Simulation summary

With PBEsol+D3(BJ), we obtain for monoclinic benzene (C6H6) an electron effective mass m* of 1.56 m₀. Calculations on rhombohedral CaZnPI (R-3m, No. 166) with r2SCAN+rVV10 yield an electron effective mass m* of 0.21 m₀. With GGA-PBEsol, we obtain for Hf2SiGeO8 (Cmmm) an electron effective mass m* of 0.41 m₀. With r²SCAN, we obtain for monoclinic Na2Hg2IrO6 (C2/m, No. 12) an electron effective mass m* of 13.00 m₀. With r²SCAN, we obtain for monoclinic Na2LiAgBe4Sb4 (C2/m, No. 12) (remark: doubtful: this method may have relaxed the cell to another structure than the given one) an electron effective mass m* of 0.58 m₀. Calculations on monoclinic Li2MgHfSe4 (P2/m, No. 10) with HLE16 (remark: doubtful) yield an electron effective mass m* of 0.61 m₀. Calculations on tetragonal Cs3Au2I (P4/mmm, No. 123) with r²SCAN yield an electron effective mass m* of 0.39 m₀. With r2SCAN+rVV10, we obtain for monoclinic K3PmDy2Se6 (C2/m, No. 12) an electron effective mass m* of 0.52 m₀. With r2SCAN+rVV10, we obtain for monoclinic UCl3·6H2O (P2/c, No. 13) an electron effective mass m* of 0.63 m₀. Calculations on orthorhombic Cs2MgH4 (Pnma, No. 62) with r²SCAN yield an electron effective mass m* of 0.76 m₀. With r2SCAN+rVV10, we obtain for triclinic C9H13NO10 (P-1, No. 2) an electron effective mass m* of 19.00 m₀. With r2SCAN+rVV10, we obtain for rhombohedral C16H24CoKO10 (R3, No. 146) an electron effective mass m* of 34.00 m₀. Calculations on LaAlP2O6 (R-3m) with HSE yield an electron effective mass m* of 0.60 m₀. Calculations on tetragonal AuAlS2 (P4_2/m, No. 84) with TASK yield an electron effective mass m* of 0.50 m₀. With r2SCAN+rVV10, we obtain for rhombohedral gallium telluride (R3m, No. 160) an electron effective mass m* of 0.27 m₀. With GGA-PBEsol, we obtain for monoclinic CsRbH2Te2 (P2_1/m, No. 11) (2 + 2 superlattice) (remark: doubtful) an electron effective mass m* of 0.41 m₀.